Calculated properties

We ran r²SCAN+rVV10 with HSE06 band edges on orthorhombic Ca2Sn (100) covered by tetragonal HgI2 (001) and found that its valence band discontinuity ΔEv (positive if higher in HgI2) is -1.77 eV and its conduction band discontinuity ΔEc (positive if higher in HgI2) is -0.378 eV.
We ran r²SCAN+rVV10 with HSE06 band edges on cubic InP (110) covered by orthorhombic KCuO2 (110) and found that its valence band discontinuity ΔEv (positive if higher in KCuO2) is -2.03 eV and its conduction band discontinuity ΔEc (positive if higher in KCuO2) is -0.474 eV.
We ran r²SCAN+rVV10 with HSE06 band edges on orthorhombic AlTaO4 (001) covered by high-temperature BaGeO3 (001) and found that its valence band discontinuity ΔEv (positive if higher in BaGeO3) is -0.626 eV and its conduction band discontinuity ΔEc (positive if higher in BaGeO3) is -0.104 eV.
When rhombohedral Sb2Te3 (0001) covered by monoclinic As2S3 (010) is calculated with r²SCAN+rVV10 with HSE06 band edges, the valence band discontinuity ΔEv (positive if higher in As2S3) is -1.32 eV and the conduction band discontinuity ΔEc (positive if higher in As2S3) is 1.17 eV.